DFT results

- Sb8Se9S3 (P-1), hole transport: DFT-HSE06 Seebeck coefficient (1e+18 cm⁻³ doping, 600 K) 670 μV/K, Seebeck coefficient (1e+19 cm⁻³ doping, 600 K) 471 μV/K, Seebeck coefficient (1e+20 cm⁻³ doping, 600 K) 275 μV/K, Seebeck coefficient (1e+21 cm⁻³ doping, 600 K) 96 μV/K
- PbBi4Te7 (P-3m1), n-type conduction: HSE06 + spin-orbit coupling Seebeck coefficient (1e+19 cm⁻³ doping, 600 K) -77 μV/K, Seebeck coefficient (1e+20 cm⁻³ doping, 600 K) -80 μV/K
- diindium pentatelluride (I4/m), hole transport: r2SCAN + spin-orbit coupling (remark: The undoped crystal's own electrons and holes change the coefficient by 10 μV/K or more up to 10¹⁸ per cm³ at 900 K, and the second set's often at heavier doping and lower temperature too. Those values hang on the gap, and on giving electrons and holes the same relaxation time. r2SCAN usually makes a gap too narrow. HSE06 gives these bands a gap of 1.45 eV) Seebeck coefficient (1e+18 cm⁻³ doping, 600 K) 679 μV/K, Seebeck coefficient (1e+19 cm⁻³ doping, 600 K) 481 μV/K, Seebeck coefficient (1e+20 cm⁻³ doping, 600 K) 284 μV/K, Seebeck coefficient (1e+21 cm⁻³ doping, 600 K) 98 μV/K
- Sr3P3N7 (P2/c), electrons: r2SCAN + spin-orbit coupling Seebeck coefficient (1e+18 cm⁻³ doping, 600 K) -729 μV/K, Seebeck coefficient (1e+19 cm⁻³ doping, 600 K) -531 μV/K, Seebeck coefficient (1e+20 cm⁻³ doping, 600 K) -335 μV/K, Seebeck coefficient (1e+21 cm⁻³ doping, 600 K) -147 μV/K
- Sr6ZrO8 (Fm-3m), n-type conduction: HSE06 + spin-orbit coupling Seebeck coefficient (1e+18 cm⁻³ doping, 600 K) -580 μV/K, Seebeck coefficient (1e+19 cm⁻³ doping, 600 K) -386 μV/K, Seebeck coefficient (1e+20 cm⁻³ doping, 600 K) -222 μV/K, Seebeck coefficient (1e+21 cm⁻³ doping, 600 K) -98 μV/K
- In3GaP4 (P-43m), n-type conduction: r2SCAN + spin-orbit coupling Seebeck coefficient (1e+18 cm⁻³ doping, 600 K) -309 μV/K, Seebeck coefficient (1e+19 cm⁻³ doping, 600 K) -155 μV/K, Seebeck coefficient (1e+20 cm⁻³ doping, 600 K) -75 μV/K
- K5Te3 (I4/m), holes: HSE06 + spin-orbit coupling (remark: The holes are so heavy that they may hop rather than move in bands, which the calculation assumes) Seebeck coefficient (1e+18 cm⁻³ doping, 600 K) -499 μV/K, Seebeck coefficient (1e+19 cm⁻³ doping, 600 K) 469 μV/K, Seebeck coefficient (1e+20 cm⁻³ doping, 600 K) 352 μV/K, Seebeck coefficient (1e+21 cm⁻³ doping, 600 K) 151 μV/K
- pyrochlore scandium disilicate (Fd-3m), n-type conduction: r2SCAN + spin-orbit coupling Seebeck coefficient (1e+18 cm⁻³ doping, 600 K) -890 μV/K, Seebeck coefficient (1e+19 cm⁻³ doping, 600 K) -692 μV/K, Seebeck coefficient (1e+20 cm⁻³ doping, 600 K) -493 μV/K, Seebeck coefficient (1e+21 cm⁻³ doping, 600 K) -296 μV/K
- LaSbF8 (P2_1/m), hole transport: HSE06 + spin-orbit coupling (remark: The holes are so heavy that they may hop rather than move in bands, which the calculation assumes) Seebeck coefficient (1e+18 cm⁻³ doping, 600 K) 835 μV/K, Seebeck coefficient (1e+19 cm⁻³ doping, 600 K) 637 μV/K, Seebeck coefficient (1e+20 cm⁻³ doping, 600 K) 438 μV/K, Seebeck coefficient (1e+21 cm⁻³ doping, 600 K) 238 μV/K
- Ba3Al3P5 (R-3c), n-type conduction: DFT-HSE06 Seebeck coefficient (1e+18 cm⁻³ doping, 600 K) -672 μV/K, Seebeck coefficient (1e+19 cm⁻³ doping, 600 K) -474 μV/K, Seebeck coefficient (1e+20 cm⁻³ doping, 600 K) -276 μV/K, Seebeck coefficient (1e+21 cm⁻³ doping, 600 K) -87 μV/K
- Li3TbBi2 (P-3m1), n-type conduction: DFT-HSE06 Seebeck coefficient (1e+18 cm⁻³ doping, 600 K) 1 μV/K, Seebeck coefficient (1e+19 cm⁻³ doping, 600 K) -34 μV/K, Seebeck coefficient (1e+20 cm⁻³ doping, 600 K) -166 μV/K, Seebeck coefficient (1e+21 cm⁻³ doping, 600 K) -87 μV/K
- Rb2C2O4 (Pbam), electrons: HSE06 + spin-orbit coupling Seebeck coefficient (1e+18 cm⁻³ doping, 600 K) -635 μV/K, Seebeck coefficient (1e+19 cm⁻³ doping, 600 K) -437 μV/K, Seebeck coefficient (1e+20 cm⁻³ doping, 600 K) -245 μV/K, Seebeck coefficient (1e+21 cm⁻³ doping, 600 K) -92 μV/K
- Sr3TeSe2 (P-3m1), n-type conduction: HSE06 + spin-orbit coupling Seebeck coefficient (1e+18 cm⁻³ doping, 600 K) -574 μV/K, Seebeck coefficient (1e+19 cm⁻³ doping, 600 K) -376 μV/K, Seebeck coefficient (1e+20 cm⁻³ doping, 600 K) -188 μV/K, Seebeck coefficient (1e+21 cm⁻³ doping, 600 K) -57 μV/K
- SrYAgTe2S (Cmcm), hole transport: r2SCAN + spin-orbit coupling (remark: The undoped crystal's own electrons and holes change the coefficient by 10 μV/K or more up to 10¹⁸ per cm³ at 900 K, and the second set's often at heavier doping and lower temperature too. Those values hang on the gap, and on giving electrons and holes the same relaxation time. r2SCAN usually makes a gap too narrow. HSE06 gives these bands a gap of 1.39 eV) Seebeck coefficient (1e+18 cm⁻³ doping, 600 K) 565 μV/K, Seebeck coefficient (1e+19 cm⁻³ doping, 600 K) 369 μV/K, Seebeck coefficient (1e+20 cm⁻³ doping, 600 K) 189 μV/K, Seebeck coefficient (1e+21 cm⁻³ doping, 600 K) 53 μV/K
- SrGeTeO6 (P312), holes: HSE06 + spin-orbit coupling (remark: The holes are so heavy that they may hop rather than move in bands, which the calculation assumes) Seebeck coefficient (1e+18 cm⁻³ doping, 600 K) 881 μV/K, Seebeck coefficient (1e+19 cm⁻³ doping, 600 K) 683 μV/K, Seebeck coefficient (1e+20 cm⁻³ doping, 600 K) 485 μV/K, Seebeck coefficient (1e+21 cm⁻³ doping, 600 K) 287 μV/K
- CuAu-I-type Ga2SbAs, hole transport: HSE06 + spin-orbit coupling Seebeck coefficient (1e+18 cm⁻³ doping, 600 K) 469 μV/K, Seebeck coefficient (1e+19 cm⁻³ doping, 600 K) 295 μV/K, Seebeck coefficient (1e+20 cm⁻³ doping, 600 K) 141 μV/K
- CuCdGaS3 (Cm), hole transport: HSE06 + spin-orbit coupling Seebeck coefficient (1e+18 cm⁻³ doping, 600 K) 638 μV/K, Seebeck coefficient (1e+19 cm⁻³ doping, 600 K) 440 μV/K, Seebeck coefficient (1e+20 cm⁻³ doping, 600 K) 244 μV/K, Seebeck coefficient (1e+21 cm⁻³ doping, 600 K) 71 μV/K
- strontium chromate (I4_1/a), hole transport: r2SCAN + spin-orbit coupling Seebeck coefficient (1e+18 cm⁻³ doping, 600 K) 820 μV/K, Seebeck coefficient (1e+19 cm⁻³ doping, 600 K) 622 μV/K, Seebeck coefficient (1e+20 cm⁻³ doping, 600 K) 424 μV/K, Seebeck coefficient (1e+21 cm⁻³ doping, 600 K) 229 μV/K
- Sr3B2N4 (Pm-3m), hole transport: HSE06 + spin-orbit coupling Seebeck coefficient (1e+18 cm⁻³ doping, 600 K) 660 μV/K, Seebeck coefficient (1e+19 cm⁻³ doping, 600 K) 462 μV/K, Seebeck coefficient (1e+20 cm⁻³ doping, 600 K) 268 μV/K, Seebeck coefficient (1e+21 cm⁻³ doping, 600 K) 101 μV/K
- KYHP3O10 (P-1), hole transport: HSE06 + spin-orbit coupling (remark: The holes are so heavy that they may hop rather than move in bands, which the calculation assumes) Seebeck coefficient (1e+18 cm⁻³ doping, 600 K) 737 μV/K, Seebeck coefficient (1e+19 cm⁻³ doping, 600 K) 539 μV/K, Seebeck coefficient (1e+20 cm⁻³ doping, 600 K) 340 μV/K, Seebeck coefficient (1e+21 cm⁻³ doping, 600 K) 139 μV/K
- luzonite-type InGa3P4 (P-43m), hole transport: HSE06 + spin-orbit coupling Seebeck coefficient (1e+18 cm⁻³ doping, 600 K) 624 μV/K, Seebeck coefficient (1e+19 cm⁻³ doping, 600 K) 427 μV/K, Seebeck coefficient (1e+20 cm⁻³ doping, 600 K) 238 μV/K, Seebeck coefficient (1e+21 cm⁻³ doping, 600 K) 85 μV/K
- BaSnS3 (Pnma), hole transport: r2SCAN + spin-orbit coupling (remark: The undoped crystal's own electrons and holes change the coefficient by 10 μV/K or more up to 10¹⁸ per cm³ at 900 K, and the second set's often at heavier doping and lower temperature too. Those values hang on the gap, and on giving electrons and holes the same relaxation time. r2SCAN usually makes a gap too narrow) Seebeck coefficient (1e+18 cm⁻³ doping, 600 K) 692 μV/K, Seebeck coefficient (1e+19 cm⁻³ doping, 600 K) 494 μV/K, Seebeck coefficient (1e+20 cm⁻³ doping, 600 K) 296 μV/K, Seebeck coefficient (1e+21 cm⁻³ doping, 600 K) 111 μV/K
- Ag2HgSiO4 (Fmm2), hole transport: r2SCAN + spin-orbit coupling (remark: The undoped crystal's own electrons and holes change the coefficient by 10 μV/K or more up to 10²⁰ per cm³ at 300 K, up to 10²¹ at 600 K and up to 10²¹ at 900 K, and the second set's often at heavier doping and lower temperature too. Those values, of which some even have their sign reversed, hang on the gap, and on giving electrons and holes the same relaxation time. r2SCAN usually makes a gap too narrow. HSE06 gives these bands a gap of 1.09 eV) Seebeck coefficient (1e+18 cm⁻³ doping, 600 K) -84 μV/K, Seebeck coefficient (1e+19 cm⁻³ doping, 600 K) -77 μV/K, Seebeck coefficient (1e+20 cm⁻³ doping, 600 K) 25 μV/K, Seebeck coefficient (1e+21 cm⁻³ doping, 600 K) 166 μV/K
- LaMg3Bi3 (R-3), hole transport: HSE06 + spin-orbit coupling Seebeck coefficient (1e+18 cm⁻³ doping, 600 K) 276 μV/K, Seebeck coefficient (1e+19 cm⁻³ doping, 600 K) 284 μV/K, Seebeck coefficient (1e+20 cm⁻³ doping, 600 K) 116 μV/K
- LaY2ScSe6 (R3), n-type conduction: r2SCAN + spin-orbit coupling Seebeck coefficient (1e+18 cm⁻³ doping, 600 K) -767 μV/K, Seebeck coefficient (1e+19 cm⁻³ doping, 600 K) -569 μV/K, Seebeck coefficient (1e+20 cm⁻³ doping, 600 K) -371 μV/K, Seebeck coefficient (1e+21 cm⁻³ doping, 600 K) -181 μV/K
- indium tantalate (Cmmm), hole transport: r2SCAN + spin-orbit coupling Seebeck coefficient (1e+18 cm⁻³ doping, 600 K) 684 μV/K, Seebeck coefficient (1e+19 cm⁻³ doping, 600 K) 486 μV/K, Seebeck coefficient (1e+20 cm⁻³ doping, 600 K) 293 μV/K, Seebeck coefficient (1e+21 cm⁻³ doping, 600 K) 138 μV/K
- Sr6N2Te3 (I4/mmm), hole transport: r2SCAN + spin-orbit coupling (remark: The undoped crystal's own electrons and holes change the coefficient by 10 μV/K or more up to 10¹⁸ per cm³ at 900 K, and the second set's often at heavier doping and lower temperature too. Those values hang on the gap, and on giving electrons and holes the same relaxation time. r2SCAN usually makes a gap too narrow. HSE06 gives these bands a gap of 1.59 eV) Seebeck coefficient (1e+18 cm⁻³ doping, 600 K) 728 μV/K, Seebeck coefficient (1e+19 cm⁻³ doping, 600 K) 530 μV/K, Seebeck coefficient (1e+20 cm⁻³ doping, 600 K) 334 μV/K, Seebeck coefficient (1e+21 cm⁻³ doping, 600 K) 155 μV/K
- tetragonal magnesium orthotitanate, hole transport: HSE06 + spin-orbit coupling Seebeck coefficient (1e+18 cm⁻³ doping, 600 K) 832 μV/K, Seebeck coefficient (1e+19 cm⁻³ doping, 600 K) 633 μV/K, Seebeck coefficient (1e+20 cm⁻³ doping, 600 K) 435 μV/K, Seebeck coefficient (1e+21 cm⁻³ doping, 600 K) 238 μV/K
- monoclinic Ba2BiSbO6, hole transport: HSE06 + spin-orbit coupling Seebeck coefficient (1e+18 cm⁻³ doping, 600 K) 678 μV/K, Seebeck coefficient (1e+19 cm⁻³ doping, 600 K) 480 μV/K, Seebeck coefficient (1e+20 cm⁻³ doping, 600 K) 286 μV/K, Seebeck coefficient (1e+21 cm⁻³ doping, 600 K) 108 μV/K
- Rb2LiPO4 (Cmc21), holes: r2SCAN + spin-orbit coupling (remark: The holes are so heavy that they may hop rather than move in bands, which the calculation assumes) Seebeck coefficient (1e+18 cm⁻³ doping, 600 K) 811 μV/K, Seebeck coefficient (1e+19 cm⁻³ doping, 600 K) 613 μV/K, Seebeck coefficient (1e+20 cm⁻³ doping, 600 K) 414 μV/K, Seebeck coefficient (1e+21 cm⁻³ doping, 600 K) 216 μV/K
- RhAsTe (P2_13), hole transport: HSE06 + spin-orbit coupling Seebeck coefficient (1e+18 cm⁻³ doping, 600 K) 623 μV/K, Seebeck coefficient (1e+19 cm⁻³ doping, 600 K) 426 μV/K, Seebeck coefficient (1e+20 cm⁻³ doping, 600 K) 239 μV/K, Seebeck coefficient (1e+21 cm⁻³ doping, 600 K) 95 μV/K
- SrZrV2O8 (C2/m), n-type conduction: r2SCAN + spin-orbit coupling Seebeck coefficient (1e+18 cm⁻³ doping, 600 K) -633 μV/K, Seebeck coefficient (1e+19 cm⁻³ doping, 600 K) -436 μV/K, Seebeck coefficient (1e+20 cm⁻³ doping, 600 K) -242 μV/K, Seebeck coefficient (1e+21 cm⁻³ doping, 600 K) -72 μV/K